Calculated properties

LuGaO₃ (Cm, #8) / SevenNet-0 (machine-learned potential) / lowest optical phonon at the zone centre (negative if imaginary) 77.75 cm⁻¹
NbMo3N4 (P-6m2) / MACE-MPA-0 (machine-learned potential) / lowest optical phonon at the zone centre (negative if imaginary) 96.05 cm⁻¹
ordered Ta₀.₅Nb₀.₅N (P6̄m2, #187) / DFT-PBEsol / lowest optical phonon at the zone centre (negative if imaginary) 183.4 cm⁻¹
InAl₂P₂As (I4̄m2, #119), (001) plane strained biaxially by +1.5% / DFT-PBEsol / lowest optical phonon at the zone centre (negative if imaginary) 78.53 cm⁻¹ / mean lattice thermal conductivity at 300 K 24.96 W/(m K) / lattice thermal conductivity across the c axis at 300 K 29.50 W/(m K) / mean lattice thermal conductivity at 300 K with a single isotope of each element 25.02 W/(m K)
Na₂TaVO₆ (Fm3̄m, #225), under 12 GPa / PET-MAD-S 1.6+D3(BJ) (machine-learned potential) / lowest optical phonon at the zone centre (negative if imaginary) -214.6 cm⁻¹
NbTiN2 (P-6m2) / DFT-PBEsol / lowest optical phonon at the zone centre (negative if imaginary) 201.4 cm⁻¹ / resistivity from phonons at 300 K (in the basal plane) 31.63 μΩ cm / resistivity from phonons at 300 K (along c) 14.29 μΩ cm / electron-phonon coupling constant λ 0.426 / electrons' mean free path at 300 K 5.516 nm
CuAl (P6̄m2, #187) / PET-OMat-S (machine-learned potential) / lowest optical phonon at the zone centre (negative if imaginary) 164.7 cm⁻¹
NbZr₂TiN₄ (P4/mmm, #123) / DFT-r2SCAN / lowest optical phonon at the zone centre (negative if imaginary) 150.3 cm⁻¹
Nb₂TaC₃ (P3̄m1, #164) / DFT-PBEsol / lowest optical phonon at the zone centre (negative if imaginary) 124.7 cm⁻¹ / resistivity from phonons at 300 K (in the basal plane) 19.08 μΩ cm / resistivity from phonons at 300 K (along c) 19.25 μΩ cm / electron-phonon coupling constant λ 0.767 / electrons' mean free path at 300 K 4.234 nm
ordered Ga₀.₅In₀.₅N (P3m1, #156) / DFT-PBEsol / lowest optical phonon at the zone centre (negative if imaginary) 105.0 cm⁻¹ / mean lattice thermal conductivity at 300 K 82.61 W/(m K) / lattice thermal conductivity across the c axis at 300 K 89.79 W/(m K) / mean lattice thermal conductivity at 300 K with a single isotope of each element 86.74 W/(m K)
TiSiO4 (F-43m) / rigid-ion Morse (force field) / lowest optical phonon at the zone centre (negative if imaginary) 80.26 cm⁻¹
hcp Sc (P63/mmc), -4.5% uniaxial strain along [0001] / DFT-PBE / lowest optical phonon at the zone centre (negative if imaginary) 147.9 cm⁻¹
Ta₃Ru₂Ti (P4/mmm, #123) / MACE-MPA-0 (machine-learned potential) / lowest optical phonon at the zone centre (negative if imaginary) 68.96 cm⁻¹
ordered Ga₀.₅Al₀.₅N (P4/mmm, #123) / PET-OMat-S (machine-learned potential) / lowest optical phonon at the zone centre (negative if imaginary) 218.9 cm⁻¹ / mean lattice thermal conductivity at 300 K 18.41 W/(m K) / lattice thermal conductivity across the c axis at 300 K 20.29 W/(m K) / lattice thermal conductivity along the c axis at 300 K 14.65 W/(m K) / mean lattice thermal conductivity at 300 K with a single isotope of each element 18.53 W/(m K)
NbC (columbium carbide) (P6̄m2, #187) / optB88-vdW / lowest optical phonon at the zone centre (negative if imaginary) 464.1 cm⁻¹
ordered Hf₀.₅Zr₀.₂₅Ti₀.₂₅N (P4mm, #99) / DFT-PBEsol / lowest optical phonon at the zone centre (negative if imaginary) 114.9 cm⁻¹ / resistivity from phonons at 300 K (in the basal plane) 19.93 μΩ cm / resistivity from phonons at 300 K (along c) 20.46 μΩ cm / electron-phonon coupling constant λ 0.939 / electrons' mean free path at 300 K 4.004 nm
AgAlTe2 (I-42d) / DFT-r2SCAN / lowest optical phonon at the zone centre (negative if imaginary) 31.82 cm⁻¹ / mean electronic relative permittivity 7.581 / long-wavelength refractive index (mean over directions) 2.753
Hg₃SSeTe (P3m1, #156) / DFT-PBE / lowest optical phonon at the zone centre (negative if imaginary) 17.82 cm⁻¹
zinc-blende CdS (F-43m), +4.5% biaxial strain in the (001) plane / DFT-PBEsol / lowest optical phonon at the zone centre (negative if imaginary) 210.6 cm⁻¹
NbZrO₄ (P4̄m2, #115) / MACE-MPA-0 (machine-learned potential) / lowest optical phonon at the zone centre (negative if imaginary) 39.54 cm⁻¹
RuMo (R3̄m, #166), constrained to the RuRh lattice / MACE-MPA-0 (machine-learned potential) / lowest optical phonon at the zone centre (negative if imaginary) 83.41 cm⁻¹
LaYO3 (P3m1), at 6 GPa / DFT-PBEsol / lowest optical phonon at the zone centre (negative if imaginary) 128.6 cm⁻¹ / mean lattice thermal conductivity at 300 K 7.959 W/(m K) / lattice thermal conductivity across the c axis at 300 K 7.679 W/(m K) / lattice thermal conductivity along the c axis at 300 K 8.518 W/(m K) / mean lattice thermal conductivity at 300 K with a single isotope of each element 7.960 W/(m K)
BaCl₂ (barium dichloride) (Pnma, #62), constrained to the BaBr₂ lattice / DFT-PBEsol / lowest optical phonon at the zone centre (negative if imaginary) 21.50 cm⁻¹ / mean electronic relative permittivity 3.038 / long-wavelength refractive index (mean over directions) 1.743 [experiment: unstrained BaCl2 (α, Pnma): refractive index 1.73 (at 589 nm)]
2H-SnS2 (P-3m1), +1% biaxial strain in the (0001) plane, other dimensions held / PBE+D3(BJ) / lowest optical phonon at the zone centre (negative if imaginary) 195.7 cm⁻¹
fluorite-type lanthanum dihydride (Fm3̄m, #225), (001) plane strained biaxially by -0.5% / DFT-PBE / lowest optical phonon at the zone centre (negative if imaginary) 805.2 cm⁻¹
rock-salt strontium monosulfide, uniaxial strain ∥ [111]: +1.2% / DFT-PBEsol / lowest optical phonon at the zone centre (negative if imaginary) 182.6 cm⁻¹ / mean lattice thermal conductivity at 300 K 11.94 W/(m K) / lattice thermal conductivity across the c axis at 300 K 12.01 W/(m K) / lattice thermal conductivity along the c axis at 300 K 11.81 W/(m K) / mean lattice thermal conductivity at 300 K with a single isotope of each element 12.04 W/(m K)
In2PAs (R-3m) / GFN1-xTB (tight binding) / lowest optical phonon at the zone centre (negative if imaginary) 130.2 cm⁻¹
Ga (Cmce), at 20 GPa / DFT-r2SCAN / lowest optical phonon at the zone centre (negative if imaginary) 99.59 cm⁻¹
AgMgPdSn (F4̄3m, #216), constrained to the LiMgPdSn lattice / DFT (LDA) / lowest optical phonon at the zone centre (negative if imaginary) 104.5 cm⁻¹
LiC (Immm, #71), (001) plane strained biaxially by +1.5% / DFT-PBEsol / lowest optical phonon at the zone centre (negative if imaginary) 297.5 cm⁻¹
α-lithium magnesium nitride (F4̄3m, #216) / DFT-PBEsol / lowest optical phonon at the zone centre (negative if imaginary) 445.9 cm⁻¹ / mean lattice thermal conductivity at 300 K 20.34 W/(m K) / mean lattice thermal conductivity at 300 K with a single isotope of each element 21.10 W/(m K)
zinc-blende aluminum monophosphide (F4̄3m, #216), uniaxial strain ∥ [111]: +2% / DFT-PBEsol / lowest optical phonon at the zone centre (negative if imaginary) 424.7 cm⁻¹ / mean lattice thermal conductivity at 300 K 83.34 W/(m K) / lattice thermal conductivity across the c axis at 300 K 84.78 W/(m K) / mean lattice thermal conductivity at 300 K with a single isotope of each element 83.34 W/(m K) [experiment: unstrained AlP (cubic, F-43m): thermal conductivity 92 W/(m K); unstrained AlP (sphalerite, F-43m): thermal conductivity 92 W/(m K) (300 K)]